Computed values

According to DFT-r2SCAN, hexagonal GdHgPd in P-62m, hexagonal has a formation energy relative to the convex hull of 0.0 meV per atom, a crystal binding energy relative to isolated atoms of 3.59 eV atom⁻¹, a density of states at the Fermi level of 0.63 per eV per atom, an unenhanced Sommerfeld coefficient γ of 4.44 mJ/(mol K²), a calculated density of 11.77 g cm⁻³ and a SOC-corrected formation energy of -0.770 eV atom⁻¹.